According to DFT (PBEsol), orthorhombic CsKCl2 (space group Cmcm, No. 63) has a volume of the conventional unit cell of 554.0 Å³ and a number of formula units Z of 4.

According to r2SCAN+U, monoclinic NiPdF4 (space group P21/c, No. 14) has a volume of the conventional unit cell (12 atoms) of 149.4 Å³ and a volume per atom of 12.45 Å³.

According to LDA+SOC, rhombohedral AlSb (space group R-3m, No. 166) has a volume of the conventional unit cell (hexagonal axes) of 132.5 Å³ and a number of formula units Z of 3.

According to r2SCAN meta-GGA, tetragonal Ba2SrAg (space group P4/mmm, No. 123) has a volume of the conventional unit cell of 188.5 Å³, a number of formula units Z of 1 and a volume per atom of 47.12 Å³.

According to HSEsol, trigonal SrCd2P2 (space group P-3m1, No. 164) has a volume of the conventional unit cell (5 atoms) of 116.0 Å³.

According to DFT-LDA, Pb2H3Br (space group P-3m1) has a volume of the conventional unit cell of 98.42 Å³ and a number of formula units Z of 1.

According to r2SCAN meta-GGA, Bi3Ni18AsS16 (space group I4/mmm) has a volume of the conventional unit cell (76 atoms) of 1121 Å³ and a volume per atom of 14.75 Å³.

At the WC level, hexagonal BaTiAs2 (space group P63/mmc, No. 194) shows a volume of the conventional unit cell (Z = 2) of 190.7 Å³.

At the DFT (PBEsol) level, orthorhombic ScGaN2 (space group Pmn21, No. 31) shows a volume of the conventional unit cell of 101.9 Å³ and a number of atoms in the cell of 8.

At the r2SCAN meta-GGA level, Nb3Bi (space group Pm-3n) shows a volume of the conventional unit cell (8 atoms) of 153.4 Å³ and a volume per atom of 19.18 Å³.

According to DFT (PBEsol), rhombohedral CaWO4 (space group R-3m, No. 166) has a volume of the conventional unit cell (hexagonal axes) of 199.3 Å³ and a number of atoms in the cell of 18.

At the r2SCAN meta-GGA level, hexagonal LaPtGa (space group P63/mmc, No. 194) shows a volume of the conventional unit cell of 136.8 Å³ and a number of atoms in the cell of 6.